DFT results

formula	space group	case	method	result
trigonal In2GeSiO6	P312, #149	temperature: 300, carriers: holes, doping: 19	r2SCAN	hole deformation potential 3.3 eV; ε∞ used in AMSET 3.7; total (electronic + ionic) dielectric constant passed to AMSET 8.6; effective energy of the polar optical phonons 61 meV; longitudinal (P-wave) modulus fed into AMSET 191 GPa
hexagonal YSeF	P-6m2, #187	temperature: 300, bands: hse06, carriers: holes, doping: 19	strained cells' levels (r2SCAN, without spin-orbit coupling)	hole deformation potential 4.4 eV
orthorhombic Be4ZnS5	Imm2, #44	temperature: 300, bands: hse06, carriers: holes, doping: 19	strained cells' levels (r2SCAN, without spin-orbit coupling)	hole deformation potential 3.2 eV
tetragonal WTiK2N4	I-4, #82	temperature: 300, bands: hse06, carriers: holes, doping: 19	strained cells' levels (r2SCAN, without spin-orbit coupling)	hole deformation potential 3.2 eV